[r2SCAN+rVV10 shifted to the HSE06 gap] C11H13N5O6 (P-1): direct absorption onset at α = 1 μm⁻¹ = 3.18 eV, calculated absorption edge offset above E_g = 0.02 eV, direct absorption onset at α = 10 μm⁻¹ = 4.20 eV, coefficient of direct absorption for 589 nm light = 0.00 per μm, ideal solar cell efficiency for a 0.5 μm thick absorber with direct absorption only = 2.4 %
[r2SCAN shifted to the HSE06 gap] Be2As2O7 (C2/c): direct absorption onset at α = 1 μm⁻¹ = 6.12 eV, calculated absorption edge offset above E_g = 0.24 eV, direct absorption onset at α = 10 μm⁻¹ = 6.78 eV, coefficient of direct absorption for 589 nm light = 0.00 per μm, ideal solar cell efficiency for a 0.5 μm thick absorber with direct absorption only = 0.0 %
[r2SCAN shifted to the HSE06 gap] cesium neodymium tetraphosphate (P21/c) (remark: 4f levels left out): direct absorption onset at α = 1 μm⁻¹ = 7.88 eV, calculated absorption edge offset above E_g = 0.34 eV, direct absorption onset at α = 10 μm⁻¹ = 8.21 eV, coefficient of direct absorption for 589 nm light = 0.00 per μm, ideal solar cell efficiency for a 0.5 μm thick absorber with direct absorption only = 0.0 %
[r2SCAN shifted to the HSE06 gap] K3Rh2IrO6 (C2/m): direct absorption onset at α = 1 μm⁻¹ = 3.17 eV, calculated absorption edge offset above E_g = 0.24 eV, direct absorption onset at α = 10 μm⁻¹ = 3.34 eV, coefficient of direct absorption for 589 nm light = 0.00 per μm, ideal solar cell efficiency for a 0.5 μm thick absorber with direct absorption only = 2.7 %
[r2SCAN+U shifted to the HSE06 gap] BeGaVO4 (Cmcm): direct absorption onset at α = 1 μm⁻¹ = 3.57 eV, calculated absorption edge offset above E_g = 0.20 eV, direct absorption onset at α = 10 μm⁻¹ = 4.95 eV, coefficient of direct absorption for 589 nm light = 0.00 per μm, ideal solar cell efficiency for a 0.5 μm thick absorber with direct absorption only = 0.9 %
[r2SCAN+rVV10 shifted to the HSE06 gap] C2H3ClCu2N4S (C2/c): direct absorption onset at α = 1 μm⁻¹ = 3.89 eV, calculated absorption edge offset above E_g = 0.07 eV, direct absorption onset at α = 10 μm⁻¹ = 3.94 eV, coefficient of direct absorption for 589 nm light = 0.00 per μm, ideal solar cell efficiency for a 0.5 μm thick absorber with direct absorption only = 0.1 %
[r2SCAN shifted to the HSE06 gap] RbInW2O8 (P-3m1): direct absorption onset at α = 1 μm⁻¹ = 6.42 eV, calculated absorption edge offset above E_g = 0.09 eV, direct absorption onset at α = 10 μm⁻¹ = 6.60 eV, coefficient of direct absorption for 589 nm light = 0.00 per μm, ideal solar cell efficiency for a 0.5 μm thick absorber with direct absorption only = 0.0 %
[r2SCAN shifted to the HSE06 gap] calcium thiosilicate (Fddd): direct absorption onset at α = 1 μm⁻¹ = 4.29 eV, calculated absorption edge offset above E_g = 0.56 eV, direct absorption onset at α = 10 μm⁻¹ = 4.99 eV, coefficient of direct absorption for 589 nm light = 0.00 per μm, ideal solar cell efficiency for a 0.5 μm thick absorber with direct absorption only = 0.0 %
[r2SCAN shifted to the HSE06 gap with spin–orbit coupling] Na2BiAuCl6 (P1): direct absorption onset at α = 1 μm⁻¹ = 3.29 eV, calculated absorption edge offset above E_g = 0.05 eV, direct absorption onset at α = 10 μm⁻¹ = 3.61 eV, coefficient of direct absorption for 589 nm light = 0.00 per μm, ideal solar cell efficiency for a 0.5 μm thick absorber with direct absorption only = 2.2 %
[r2SCAN shifted to the HSE06 gap] K3PuO4(OH)2·2H2O (P21/c): direct absorption onset at α = 1 μm⁻¹ = 3.66 eV, calculated absorption edge offset above E_g = 0.35 eV, direct absorption onset at α = 10 μm⁻¹ = 3.75 eV, coefficient of direct absorption for 589 nm light = 0.00 per μm, ideal solar cell efficiency for a 0.5 μm thick absorber with direct absorption only = 0.7 %
[r2SCAN+rVV10 shifted to the HSE06 gap] C14H14IN3O2 (P-1): direct absorption onset at α = 1 μm⁻¹ = 4.37 eV, calculated absorption edge offset above E_g = 0.08 eV, direct absorption onset at α = 10 μm⁻¹ = 4.91 eV, coefficient of direct absorption for 589 nm light = 0.00 per μm, ideal solar cell efficiency for a 0.5 μm thick absorber with direct absorption only = 0.0 %
[r2SCAN shifted to the HSE06 gap] Tl2CeO2F2 (I4/mmm): direct absorption onset at α = 1 μm⁻¹ = 4.02 eV, calculated absorption edge offset above E_g = 0.41 eV, direct absorption onset at α = 10 μm⁻¹ = 4.21 eV, coefficient of direct absorption for 589 nm light = 0.00 per μm, ideal solar cell efficiency for a 0.5 μm thick absorber with direct absorption only = 0.0 %